Computed values

At the DFT-r2SCAN level, BaAg₂Ga₃ (Cmcm) shows a resistivity times mean free path along worst axis of 59.8 ×10⁻¹⁶ Ω m².
According to r²SCAN+rVV10, RbRaAsS₄ (P2₁/m) has a field gradient Vzz (As) of 3.83 ×10²¹ V/m², a field gradient's asymmetry (As) of 0.01, a quadrupole coupling size (As) of 28.8 MHz and a highest NQR line (As) of 14.4 MHz.
According to DFT-r2SCAN, Ta₅Cu (Cmmm) has a volume of 17.0 Å³ per atom.
According to DFT-r2SCAN, RhAg5 (P4/mmm) has a lowest optical phonon at the zone centre (negative if imaginary) of 53.23 cm⁻¹.
According to rVV10, Sn₃SeS₅ (P3m1) has a lowest optical phonon at the zone centre (negative if imaginary) of 23.33 cm⁻¹.
According to r²SCAN+rVV10, Y₃Bi₂Te (Immm) has a states at Fermi level with spin-orbit coupling of 0.32 per eV per atom.
At the HSE06+D3 level, SnSb2F12 (Pa-3) shows a computed band gap of 5.81 eV.
At the DFT-r2SCAN level, K₂NaCeF₈ (I4̄m2) shows a Curie temperature of 49 K, a mean field temperature of 131 K, a Curie Weiss temperature of 131 K and a magnon bandwidth of 1180 meV.
At the PET-OMat-S (machine-learned potential) level, NbPd₄ (I4/m) shows a bulk modulus of 186 GPa.
According to r²SCAN+rVV10, I41/amd YPO4(110) on Fm-3m BaSe(100) has a work of separation of 0.56 J/m², a shortest distance across of 2.72 Å and an interface dipole of 0.85 eV.
At the DFT-r2SCAN level, SrGe₄O₉ (P321) (absolute temperature 600 K) shows a lattice thermal conductivity of 1.4 W/(m K), an isotopically pure lattice thermal conductivity of 1.4 W/(m K), a lattice thermal conductivity in 100 nm grains of 1.4 W/(m K), a lattice thermal diffusivity of 0.49 mm²/s, an isochoric heat capacity of 2.93 MJ/(m³ K) and a heat capacity weighted anharmonic linewidth percent of frequency of 4.6.
According to DFT-r2SCAN, AgIn₃Sb₂Te₂ (P4̄m2) has a bulk modulus of 42 GPa.
At the r²SCAN shifted to the HSE06 gap level, NdP₃O₉ (C222₁) shows a refractive index at 589 nm (along a) of 1.64, a refractive index at 589 nm (along b) of 1.63 and a refractive index at 589 nm (along c) of 1.61.
According to r²SCAN with spin–orbit coupling, Bi₃AsTe₆ (R3m) (remark: The undoped crystal's own electrons and holes change the coefficient by 10 μV/K or more up to 10¹⁹ per cm³ at 300 K, up to 10²⁰ at 600 K and up to 10²⁰ at 900 K, and the second set's often at heavier doping and lower temperature too. Those values, of which some even have their sign reversed, hang on the gap, and on giving electrons and holes the same relaxation time. r2SCAN usually makes a gap too narrow. HSE06 gives these bands a gap of 0.07 eV) has a undoped Seebeck coefficient (300 K) of 54 μV/K.
According to PET-MAD-S 1.6 (machine-learned potential), Cs2PtH4 (I4/mmm) has a volume of 24.3 Å³ per atom.
According to DFT-r2SCAN, Ti₅V₇ (P3̄m1) has a log moment slope with log volume of 5.11.